Simulation summary

compound, space group, functional, result
Th₂IrGe₂ (thorium iridium germanide), C2/m, PBEsol, rise of pressure for each kelvin at fixed volume and 300 K by PBEsol 2.83 MPa/K; absolute value of the change of pressure for each kelvin at fixed volume and 300 K by PBEsol 2.83 MPa/K
Co₂BeSi (cobalt beryllium silicide), Fm3̄m, PBEsol, rise of pressure for each kelvin at fixed volume and 300 K by PBEsol 6.27 MPa/K
Ni₃HgN (nickel mercury nitride), Pm3̄m, PBEsol, rise of pressure for each kelvin at fixed volume and 300 K by PBEsol 6.94 MPa/K
Pa-Ru compound PaRu, Cmcm, PBEsol, rise of pressure for each kelvin at fixed volume and 300 K by PBEsol 3.78 MPa/K; absolute value of the mean linear thermal expansion at 300 K by PBEsol 8.0 10⁻⁶/K